Simulation summary

Calculations on Sc2Nd2BaO7 (No. 136) (at 600 K) with r²SCAN yield a phonon frequency below which 50% of the heat is carried for a grain size of 100 nm of 56 cm-1 and a phonon frequency below which 90% of the heat is carried for a grain size of 100 nm of 292 cm-1.
Calculations on AgYGe (No. 216) (at 300 K) with r²SCAN yield a phonon frequency below which 50% of the heat is carried for a grain size of 100 nm of 50 cm-1 and a phonon frequency below which 90% of the heat is carried for a grain size of 100 nm of 143 cm-1.
With r²SCAN, we obtain for WMg2CaN4 (No. 31) (at 300 K) a phonon frequency below which 50% of the heat is carried for a grain size of 100 nm of 93 cm-1 and a phonon frequency below which 90% of the heat is carried for a grain size of 100 nm of 247 cm-1.
Calculations on TiCaN2 (No. 59) (at 300 K) with r²SCAN yield a phonon frequency below which 50% of the heat is carried for a grain size of 100 nm of 170 cm-1 and a phonon frequency below which 90% of the heat is carried for a grain size of 100 nm of 526 cm-1.
Calculations on ZnIr2Se4 (Fd-3m) (at 600 K) with r²SCAN yield a phonon frequency below which 50% of the heat is carried for a grain size of 100 nm of 56 cm-1 and a phonon frequency below which 90% of the heat is carried for a grain size of 100 nm of 141 cm-1.
Calculations on Mg(IO3)2 (magnesium iodate) (No. 4) (at 600 K) with r²SCAN yield a phonon frequency below which 50% of the heat is carried for a grain size of 100 nm of 46 cm-1 and a phonon frequency below which 90% of the heat is carried for a grain size of 100 nm of 137 cm-1.
With r²SCAN, we obtain for SnCdCu2Se2S2 (No. 42) (at 300 K) a phonon frequency below which 50% of the heat is carried for a grain size of 100 nm of 37 cm-1 and a phonon frequency below which 90% of the heat is carried for a grain size of 100 nm of 85 cm-1.
Calculations on Ca2TeSe (No. 166) (at 600 K) with r2SCAN+rVV10 yield a phonon frequency below which 50% of the heat is carried for a grain size of 100 nm of 69 cm-1 and a phonon frequency below which 90% of the heat is carried for a grain size of 100 nm of 130 cm-1.
Calculations on KSmPdO3 (C2/m) (at 300 K) with r²SCAN yield a phonon frequency below which 50% of the heat is carried for a grain size of 100 nm of 68 cm-1 and a phonon frequency below which 90% of the heat is carried for a grain size of 100 nm of 326 cm-1.
With r²SCAN, we obtain for CuMg14AlO16 (Pmmm) (at 300 K) a phonon frequency below which 50% of the heat is carried for a grain size of 100 nm of 203 cm-1 and a phonon frequency below which 90% of the heat is carried for a grain size of 100 nm of 432 cm-1.
Calculations on Cu3NbTeSe3 (R3m) (at 300 K) with r²SCAN yield a phonon frequency below which 50% of the heat is carried for a grain size of 100 nm of 46 cm-1 and a phonon frequency below which 90% of the heat is carried for a grain size of 100 nm of 79 cm-1.
With r²SCAN, we obtain for B8 barium oxide (at 300 K) a phonon frequency below which 50% of the heat is carried for a grain size of 100 nm of 81 cm-1 and a phonon frequency below which 90% of the heat is carried for a grain size of 100 nm of 256 cm-1.